Crystal; Method; Remark; Refractive index at 633 nm
amorphous Sn–Ga–In–O (19.8 at.% Sn, 11.5 at.% Ga, 4.7 at.% In and 64 at.% O); r2SCAN with HSE06's shift; a learned potential made the glass; 2.020
amorphous Sn–Ga–Zn–O (16.2 at.% Sn, 13.5 at.% Ga, 8.9 at.% Zn and 61.5 at.% O); r2SCAN with HSE06's shift; a learned potential made the glass; 2.010
amorphous In–Sn–O (19.4 at.% In, 17.2 at.% Sn and 63.4 at.% O); r2SCAN with HSE06's shift; a learned potential made the glass; 2.110
amorphous Zn56Ge22Ga14Zr8 oxide; r2SCAN with HSE06's shift; a learned potential made the glass; 1.926